Simulation summary

[r2SCAN] Sc8CP3Te4 (R-3m, No. 166): interband contribution to ε_2 at 3 eV = 11, interband contribution to ε_2 at 5 eV = 9.7
[r2SCAN] ZrTa2Nb6 (C2/m, No. 12): volume-normalised absorption cross-section of a small spherical particle in water over 400–700 nm = 15 μm²/μm³, volume-normalised absorption cross-section of a small spherical particle in water over 700–1350 nm = 3.6 μm²/μm³
[mBEEF] ordered Sn0.5Ge0.5Te (R-3m, No. 166): computed band gap E_g = 0.00 eV
[r2SCAN] YScS (P3m1): EFG V_zz (Y) = -1.73 ×10²¹ V/m², EFG asymmetry (Y) = 0.00, EFG V_zz (Sc) = -1.16 ×10²¹ V/m², EFG asymmetry (Sc) = 0.00, unsigned quadrupole coupling constant (QCC) of Sc = 6.17 MHz, highest ν_NQR(Sc) = 1.32 MHz
[r²SCAN + spin-orbit coupling] MnNiRhSn (I-4m2, No. 119): spin-only saturation magnetization μ₀M_s = 0.95 T; vs experiment: MnNiRhSn (L2_1 Heusler, Fm-3m): saturation moment per atom = 1.01 μB
[r2SCAN] ZrV5Mo6 (Immm, No. 71): computed band gap E_g = 0.00 eV
[r2SCAN] wurtzstannite CZTS, P = 12 GPa: computed band gap E_g = 0.80 eV
[TM] La2CoO4 (Cmce, No. 64), FM: density of electronic states g(E) within roughly 0.4 eV on either side of the Fermi level = 0.319 states/eV per atom, near-E_F spin polarization = -43.31 %, maximum spin magnetic moment on a single atom = 1.170 μB; vs experiment: La2CoO4 (Cmce): ordered moment = 2.9 μB (for Co)
[r²SCAN with HSE06 band edges] wadsleyite (magnesium orthosilicate), point defect V(Mg), at (0, 0, 0), Wyckoff 4a (remark: further charges may be stable): zero-phonon line for electron capture in charge state -1 = 4.44 eV, reorganisation energy λ for electron capture by a centre of charge -1 = 1.31 eV, average phonon energy for electron capture in charge state -1 = 85 meV, HR factor S, lower limit (e⁻ capture, charge state -1) = 15.5, classical energy barrier to non-radiative electron capture by the defect in charge state -1 = 1.88 eV, free-to-bound emission peak (radiative electron capture, initial q = -1) = 3.13 eV
[PBEsol] TiRh (P4/mmm, No. 123): unit-cell edge length a = 2.923 Å, lattice parameter c = 3.378 Å; vs experiment: a = 2.95, c = 3.36 Å (tetragonally distorted CsCl type)
[r2SCAN] Pt2Ga3 (P-3m1, No. 164), (10-10) slab: surface formation energy = 1.09 J/m²
[SevenNet-0 (machine-learned potential)] Au5Co (Cmmm, No. 65): E_f = 0.15 eV atom⁻¹